Calculated properties

## InZr3C2 [P63/mmc]
DFT (r2SCAN) results
crystal elongation from the Wulff construction: 1
equilibrium morphology flatness: 1.01
Wulff area ratio A_{hkl}/A_total for the dominant form: 38 %
Wulff-shape surface energy Σγ_hkl A_hkl/ΣA_hkl: 1.92 J m⁻²
formation energy E_f of 5 nm NPs: -0.654 eV atom⁻¹
equilibrium crystal shape (ECS) sphericity Ψ: 0.91

## Ga3Lu5 [P63/mcm]
r2SCAN+rVV10 results
crystal elongation from the Wulff construction: 1
equilibrium morphology flatness: 1.17
Wulff area ratio A_{hkl}/A_total for the dominant form: 38 %
Wulff-shape surface energy Σγ_hkl A_hkl/ΣA_hkl: 1.438 J m⁻²
formation energy E_f of 5 nm NPs: -0.296 eV atom⁻¹
equilibrium crystal shape (ECS) sphericity Ψ: 0.97

## NaAsO2NH [R-3]
DFT (r2SCAN) results
crystal elongation from the Wulff construction: 1.33
equilibrium morphology flatness: 1
Wulff-shape surface energy Σγ_hkl A_hkl/ΣA_hkl: 0.35 J m⁻²
formation energy E_f of 5 nm NPs: -0.978 eV atom⁻¹
equilibrium crystal shape (ECS) sphericity Ψ: 0.912

## GaPd2Y [Pnma]
DFT (r2SCAN) results
crystal elongation from the Wulff construction: 1.04
equilibrium morphology flatness: 1.05
Wulff area ratio A_{hkl}/A_total for the dominant form: 22 %
Wulff-shape surface energy Σγ_hkl A_hkl/ΣA_hkl: 1.346 J m⁻²
formation energy E_f of 5 nm NPs: -0.731 eV atom⁻¹
equilibrium crystal shape (ECS) sphericity Ψ: 0.97

## SnNi2Se3 [P-3m1]
r2SCAN+rVV10 results
remark: with most of the surface rearranged
crystal elongation from the Wulff construction: 1
equilibrium morphology flatness: 1.44
Wulff area ratio A_{hkl}/A_total for the dominant form: 29 %
Wulff-shape surface energy Σγ_hkl A_hkl/ΣA_hkl: 0.646 J m⁻²
formation energy E_f of 5 nm NPs: -0.269 eV atom⁻¹
equilibrium crystal shape (ECS) sphericity Ψ: 0.93

## Nb2TaO6 [P42/mnm]
DFT (r2SCAN) results
crystal elongation from the Wulff construction: 1.05
equilibrium morphology flatness: 1
Wulff-shape surface energy Σγ_hkl A_hkl/ΣA_hkl: 1.18 J m⁻²
formation energy E_f of 5 nm NPs: -2.701 eV atom⁻¹
equilibrium crystal shape (ECS) sphericity Ψ: 0.94

## RbSnGeSiP3 [Pnma]
r2SCAN+rVV10 results
crystal elongation from the Wulff construction: 1.05
equilibrium morphology flatness: 1.57
Wulff area ratio A_{hkl}/A_total for the dominant form: 38 %
Wulff-shape surface energy Σγ_hkl A_hkl/ΣA_hkl: 0.55 J m⁻²
formation energy E_f of 5 nm NPs: -0.215 eV atom⁻¹
equilibrium crystal shape (ECS) sphericity Ψ: 0.88

## In2Pt3Sb [Cmcm]
r2SCAN+rVV10 results
crystal elongation from the Wulff construction: 1.34
equilibrium morphology flatness: 1.01
Wulff-shape surface energy Σγ_hkl A_hkl/ΣA_hkl: 1.356 J m⁻²
formation energy E_f of 5 nm NPs: -0.370 eV atom⁻¹
equilibrium crystal shape (ECS) sphericity Ψ: 0.94

## Ni15O16 [R-3m]
DFT (r2SCAN) results
crystal elongation from the Wulff construction: 1
equilibrium morphology flatness: 1
Wulff-shape surface energy Σγ_hkl A_hkl/ΣA_hkl: 1.02 J m⁻²
formation energy E_f of 5 nm NPs: -1.046 eV atom⁻¹

## Ti3IrO [Cmcm]
DFT (r2SCAN) results
crystal elongation from the Wulff construction: 1.1
equilibrium morphology flatness: 1.03
Wulff area ratio A_{hkl}/A_total for the dominant form: 23.6 %
Wulff-shape surface energy Σγ_hkl A_hkl/ΣA_hkl: 2.09 J m⁻²
formation energy E_f of 5 nm NPs: -1.379 eV atom⁻¹
equilibrium crystal shape (ECS) sphericity Ψ: 0.95

## Au2ThSi2 [I4/mmm]
DFT (r2SCAN) results
crystal elongation from the Wulff construction: 1
equilibrium morphology flatness: 1.47
Wulff area ratio A_{hkl}/A_total for the dominant form: 69 %
Wulff-shape surface energy Σγ_hkl A_hkl/ΣA_hkl: 0.899 J m⁻²
formation energy E_f of 5 nm NPs: -0.431 eV atom⁻¹
equilibrium crystal shape (ECS) sphericity Ψ: 0.90